Calculated properties

formula; space group; functional; result
SrTlAlTeSe3; Aem2; DFT (PBEsol); "unit cell volume 842.3 Å³; number of formula units Z 4; volume per atom 30.08 Å³"
cubic Sr2MnTiO6; Fm-3m; r2SCAN+U; unit-cell volume (Z = 4) 456.8 Å³